{"formula": "Cd₇SSe₂Te₄", "sg": "Cm", "xc": "DFT (PBE)", "cell volume [Å³]": 916.6, "number of atoms in the cell": 28, "volume per atom [Å³]": 32.73}
{"formula": "Cu₄Nb", "sg": "I4/m", "xc": "DFT (LDA)", "cell volume V (10 atoms) [Å³]": 122.0}
{"formula": "Ag₂Ca₃Ga", "sg": "Cmmm", "xc": "BEEF-vdW", "unit cell volume (12 atoms) [Å³]": 315.3, "volume per atom [Å³]": 26.28}
{"formula": "Ir₃La", "sg": "R3̄m", "xc": "r2SCAN+D4", "unit cell volume (hexagonal axes, Z = 9) [Å³]": 661.3}
{"formula": "B₂O₆SrZr", "sg": "R3̄", "xc": "DFT (r2SCAN)", "volume of the conventional unit cell (hexagonal axes, Z = 3) [Å³]": 367.5, "volume per atom [Å³]": 12.25}
{"formula": "AlInN₂", "sg": "P3m1", "xc": "PET-MAD-S 1.6 (machine-learned potential)", "conventional cell volume [Å³]": 103.3, "number of atoms in the cell": 8, "volume per atom [Å³]": 12.92}
{"formula": "FeINaO₆", "sg": "P312", "xc": "DFT (r2SCAN)", "cell volume V (9 atoms) [Å³]": 111.0}
{"formula": "SrCaTi2O6", "sg": "P4/mmm", "xc": "rigid-ion Morse (force field)", "volume of the unit cell [Å³]": 117.3, "number of formula units Z": 1, "volume per atom [Å³]": 11.73}
{"formula": "AgAu₂N", "sg": "P4/mmm", "xc": "SCAN", "unit cell volume (4 atoms) [Å³]": 77.07}
{"formula": "AlCu", "sg": "P6₃/mmc", "xc": "PW91", "conventional cell volume (4 atoms) [Å³]": 55.46}
{"formula": "Tl2ICl", "sg": "P4/mmm", "xc": "r2SCAN+rVV10", "cell volume [Å³]": 127.3, "number of atoms in the cell": 4, "volume per atom [Å³]": 31.83}
{"formula": "Ag₃AuCl₄", "sg": "P4̄3m", "xc": "GFN1-xTB (tight binding)", "unit-cell volume (Z = 1) [Å³]": 221.9}
{"formula": "AlBiTi₂", "sg": "Pmma", "xc": "PET-OMat-S (machine-learned potential)", "unit cell volume [Å³]": 153.3, "number of atoms in the cell": 8}
{"formula": "DyNdTe₂", "sg": "R3̄m", "xc": "r2SCAN+rVV10", "cell volume (hexagonal axes) [Å³]": 360.6, "number of atoms in the cell": 12}
{"formula": "MnPTe₃", "sg": "R3̄", "xc": "rev-vdW-DF2", "unit cell volume (hexagonal axes) [Å³]": 737.2, "number of atoms in the cell": 30}
{"formula": "BaS₃Sn", "sg": "P3m1", "xc": "optB88-vdW", "unit cell volume [Å³]": 148.3, "number of formula units Z": 1}